According to r²SCAN+rVV10, rhombohedral BiInSe₃ [R3m, No. 160] has a cell volume V (hexagonal axes, Z = 3) of 407.6 Å³. At the DFT-PBEsol level, monoclinic InGe₂ [C2/m, No. 12] shows a cell volume (Z = 2) of 124.9 Å³. At the DFT-PBEsol level, monoclinic LaTa₃O₉ [C2/m, No. 12] shows a unit-cell volume (Z = 4) of 730.3 Å³ and a volume per atom of 14.04 Å³. At the DFT (r2SCAN) level, tetragonal Au₃Pt [I4/mmm, No. 139] shows a cell volume V of 135.3 Å³ and a number of formula units Z of 2. According to DFT-PBEsol, cubic scandium niobate [F-43m, No. 216] has a unit cell volume of 676.0 Å³ and a number of formula units Z of 4. According to PET-MAD-S 1.6 (machine-learned potential), cubic gallium bismuthide [Pm-3m, No. 221] has a cell volume (2 atoms) of 50.69 Å³ and a volume per atom of 25.34 Å³. At the r²SCAN+D3(BJ) level, monoclinic Y₄Ag₄Se₃STe₄ [Pm, No. 6] shows a cell volume V of 422.6 Å³ and a number of formula units Z of 1. At the DFT (r2SCAN) level, Ba3YInSb4 [P-1] shows a volume of the unit cell (18 atoms) of 695.2 Å³. According to DFT (r2SCAN), MgNi2H6 [P6/mmm] has a cell volume V of 64.08 Å³ and a number of atoms in the cell of 9. According to DFT (r2SCAN), tetragonal Y₂PdAl [P4/mmm, No. 123] has a conventional cell volume (4 atoms) of 90.04 Å³ and a volume per atom of 22.51 Å³. At the SevenNet-0 (machine-learned potential) level, orthorhombic MoCo₃Si₈ [Cmmm, No. 65] (remark: doubtful: it relaxed to a cell whose proportions differ from the given one's by over 8%) shows a cell volume (Z = 2) of 327.6 Å³. According to hybrid DFT (HSE06), tetragonal MgTi₂Mo [P4/mmm, No. 123] has a conventional cell volume of 70.88 Å³, a number of atoms in the cell of 4 and a volume per atom of 17.72 Å³. According to DFT (LDA), cubic La₃Pb [Pm-3m, No. 221] has a unit cell volume (4 atoms) of 120.0 Å³. According to r²SCANh, Hg4Se3S [P-43m] has a conventional cell volume (8 atoms) of 227.0 Å³. According to DFT (r2SCAN), orthorhombic NiRhAs [Pnma, No. 62] has a cell volume V (12 atoms) of 156.6 Å³. According to vdW-DF3-opt2, orthorhombic MgSn₂Sb₂ [Cmc2₁, No. 36] has a unit cell volume of 571.0 Å³ and a number of atoms in the cell of 20. According to DFT (r2SCAN), monoclinic La₈Cu₂Zn [C2/m, No. 12] has a volume of the conventional unit cell (Z = 2) of 664.0 Å³. According to DFT (r2SCAN), rhombohedral lutetium oxyfluoride [R-3m, No. 166] has a cell volume V (hexagonal axes, 18 atoms) of 222.8 Å³. According to PET-OMAD-S (machine-learned potential), monoclinic IrAgCu₃ [Cm, No. 8] has a unit cell volume of 131.4 Å³ and a number of formula units Z of 2. According to DFT-PBE, WC-type molybdenum mononitride has a conventional cell volume (Z = 1) of 20.52 Å³ and a volume per atom of 10.26 Å³. At the DFT-PBE level, cubic manganese aluminum [Pm-3m, No. 221] (remark: not the ground state) shows a unit-cell volume of 26.46 Å³, a number of atoms in the cell of 2 and a volume per atom of 13.23 Å³. According to DFT (r2SCAN), orthorhombic HoInO₃ [Pnma, No. 62] has a unit cell volume (20 atoms) of 256.0 Å³. At the DFT (r2SCAN) level, orthorhombic PtRh₂O₄ [Fmmm, No. 69] shows a cell volume of 351.7 Å³ and a number of atoms in the cell of 28. At the DFT-PBE level, tetragonal SnSb₂Te₄ [I-4m2, No. 119] shows a unit cell volume of 489.9 Å³ and a number of formula units Z of 2. At the mBEEF level, trigonal CsKBiF₆ [P3m1, No. 156] shows a cell volume of 172.1 Å³ and a number of atoms in the cell of 9. At the DFT-PBE level, Pb2ZnSeTe2 [P-3m1] shows a unit cell volume (Z = 1) of 177.7 Å³. According to OFR2, tetragonal Au₆InSb [I4/mmm, No. 139] has a unit cell volume of 302.1 Å³ and a number of atoms in the cell of 16. At the RPBE level, monoclinic LiNaCo₂O₄ [C2/m, No. 12] shows a volume of the conventional unit cell of 149.6 Å³ and a number of formula units Z of 2. According to MACE-MPA-0 (machine-learned potential), monoclinic AgGe₂As₃ [Cc, No. 9] has a unit-cell volume of 588.5 Å³, a number of atoms in the cell of 24 and a volume per atom of 24.52 Å³. At the WC level, rhombohedral CdInPSe [R3m, No. 160] shows a unit-cell volume (hexagonal axes) of 324.3 Å³ and a number of atoms in the cell of 12. According to DFT (r2SCAN), monoclinic KCuFe₂O₄ [P2₁, No. 4] has a unit-cell volume (Z = 2) of 247.5 Å³ and a volume per atom of 15.47 Å³. At the PET-OMAD-S (machine-learned potential) level, ScYN2 [C2/m] shows a unit cell volume of 306.1 Å³, a number of atoms in the cell of 24 and a volume per atom of 12.75 Å³.